Computed values

the study of a defect (r2SCAN, against HSE06's band edges, with one trapped carrier's self-interaction removed) gives a Zn-for-Ga substitution (Zn_{Ga}) in monoclinic NaAgGa₂O₄ (Pc, monoclinic) a dopant formation energy at mid-gap of 1.63 eV.